First-principles data

Compound  Symmetry  Functional  Result
PbNiF6  R-3  r2SCAN0  cell volume V (hexagonal axes, Z = 3) 322.0 Å³
Al4SrBaS4Se4  C222  DFT (PBEsol)  cell volume V 718.7 Å³; number of formula units Z 2; volume per atom 25.67 Å³